Simulation summary

1. YNiPdIn (F-43m): r2SCAN meta-GGA unscreened intraband plasma energy 5.42 eV, lowest plasmon frequency 12.63 eV, −ε1/ε2 at 633 nm 0.49, solar absorptance at zero transmittance 35 %, light transmittance τv of a 10 nm layer 39 %, mean ε2 over 800–2500 nm (interband only, no Drude term) 34